DFT results

According to r2SCAN, Ti7Ta2C6 (titanium tantalum carbide) [#148] has a conventional cell volume (hexagonal axes, Z = 3) of 552.1 Å³ and a volume per atom of 12.27 Å³.

At the r2SCANh level, BaZn(CO3)2 [I-42d] shows a conventional cell volume of 545.6 Å³ and a number of formula units Z of 4.

At the r2SCAN+rVV10 level, Ba2SiSe4 [Ama2] shows a conventional cell volume (28 atoms) of 882.0 Å³.

At the SevenNet-l3i5 (machine-learned potential) level, Ti5TaN6 (titanium tantalum nitride) [#12] shows a conventional cell volume (Z = 2) of 235.5 Å³.

At the vdW-DF-cx level, indium tribromide [#12] shows a conventional cell volume of 502.6 Å³, a number of formula units Z of 4 and a volume per atom of 31.41 Å³.

At the r2SCAN level, half-Heusler RhScTe shows a conventional cell volume of 247.9 Å³ and a number of atoms in the cell of 12.

According to r2SCAN, Sc8O7 (scandium oxide) [#164] has a conventional cell volume (Z = 1) of 178.0 Å³.

At the vdW-DF-cx level, iron monoaluminide [#221] shows a conventional cell volume of 23.20 Å³, a number of formula units Z of 1 and a volume per atom of 11.60 Å³.